DFT results

When CoFeN2 in P-4m2 is calculated with DFT (r2SCAN), the unit cell volume is 41.00 Å³ and the number of atoms in the cell is 4. When Bi2Pb3Se6 in R-3m is calculated with vdW-DF-cx, the unit cell volume (hexagonal axes) is 940.2 Å³, the number of formula units Z is 3 and the volume per atom is 28.49 Å³. We ran MACE-MPA-0 (machine-learned potential) on Cd3SeTe2 in P-3m1 and found that its unit cell volume (Z = 1) is 163.1 Å³ and its volume per atom is 27.18 Å³. When HfWN2 in P-6m2 is calculated with DFT (PBE), the unit cell volume (Z = 1) is 44.20 Å³ and the volume per atom is 11.05 Å³. When chalcopyrite AlCuS2 is calculated with PET-OMat-S+D3(BJ) (machine-learned potential), the unit cell volume is 288.6 Å³ and the number of formula units Z is 4. We ran PW91 on L12 YPt3 in Pm-3m and found that its unit cell volume (4 atoms) is 70.08 Å³ and its volume per atom is 17.52 Å³. When Ag2PoS6V3 in P-62m is calculated with DFT (r2SCAN), the unit cell volume (12 atoms) is 221.0 Å³ and the volume per atom is 18.42 Å³. When B3 AlP is calculated with DFT (PBE), the unit cell volume is 166.9 Å³ and the number of formula units Z is 4. We ran PET-MAD-S 1.6 (machine-learned potential) on Bi3CsMg2Zn2 in R-3m and found that its unit cell volume (hexagonal axes, 24 atoms) is 768.4 Å³ and its volume per atom is 32.02 Å³. We ran PET-OMat-S (machine-learned potential) on NiRhTaZn in I-4m2 and found that its unit cell volume is 112.3 Å³ and its number of atoms in the cell is 8. We ran PET-OMat-S (machine-learned potential) on Ca2SiS4 in Ama2 and found that its unit cell volume (28 atoms) is 647.8 Å³ and its volume per atom is 23.14 Å³. When GeHg2P4Sn in I-4 is calculated with SCAN0, the unit cell volume (16 atoms) is 371.3 Å³. When CdHg3Te4 in I-42m is calculated with SevenNet-0 (machine-learned potential), the unit cell volume (16 atoms) is 589.6 Å³. We ran PBEsol+D3 on BiK4O5Sb in Amm2 and found that its unit cell volume is 465.2 Å³ and its number of formula units Z is 2. When LaO4W in C2/c is calculated with DFT (r2SCAN), the unit cell volume (Z = 4) is 327.2 Å³ and the volume per atom is 13.63 Å³. We ran DFT-LDA on As2NbO10Ta in P4mm and found that its unit cell volume is 174.7 Å³, its number of formula units Z is 1 and its volume per atom is 12.48 Å³. We ran GFN1-xTB (tight binding) on MoS3SeTi in P3m1 (remark: doubtful: it relaxed to a cell whose proportions differ from the given one's by over 8%) and found that its unit cell volume (6 atoms) is 108.3 Å³. When Ge2Sn in P3m1 is calculated with PET-OMAD-S (machine-learned potential), the unit cell volume is 159.9 Å³ and the number of formula units Z is 2. When LaPd2Sb2Zr in P-3m1 is calculated with hybrid DFT (HSE06), the unit cell volume is 134.4 Å³, the number of atoms in the cell is 6 and the volume per atom is 22.41 Å³. When Rb2Li2SnO4 in C2/m is calculated with DFT (r2SCAN), the unit cell volume is 244.6 Å³ and the number of formula units Z is 2. We ran DFT-LDA on simple cubic Bi and found that its unit cell volume (1 atom) is 32.71 Å³. When Ga3AlP2Sb2 in R3m is calculated with DFT-LDA, the unit cell volume (hexagonal axes) is 570.3 Å³, the number of formula units Z is 3 and the volume per atom is 23.76 Å³. When Hf2LaNi in P4/mmm is calculated with r2SCAN+rVV10, the unit cell volume (Z = 1) is 84.10 Å³. When Ga3Ti4V in I4/mcm is calculated with DFT (r2SCAN) (remark: doubtful), the unit cell volume (Z = 4) is 504.2 Å³. When Al3NiTi2 in Cmmm is calculated with DFT (r2SCAN), the unit cell volume is 175.8 Å³, the number of formula units Z is 2 and the volume per atom is 14.65 Å³. When GePt10Sn in P-1 is calculated with DFT (r2SCAN), the unit cell volume is 187.9 Å³ and the number of formula units Z is 1. When LaRuOsB2 in F222 is calculated with DFT (r2SCAN), the unit cell volume (40 atoms) is 610.8 Å³. When monoclinic MoO2 in P2_1/c is calculated with vdW-DF-cx, the unit cell volume (Z = 4) is 131.2 Å³. We ran DFT (r2SCAN) on Ti6MnFe in I4/mmm and found that its unit cell volume (Z = 2) is 242.1 Å³. When CsK2As in Fm-3m is calculated with DFT (r2SCAN), the unit cell volume is 567.0 Å³ and the number of atoms in the cell is 16. When Ge2Ta in Fddd is calculated with DFT (PBEsol), the unit cell volume is 851.7 Å³ and the number of atoms in the cell is 48. When NiO4Pt in Cmmm is calculated with r2SCAN+U, the unit cell volume (Z = 2) is 125.4 Å³ and the volume per atom is 10.45 Å³.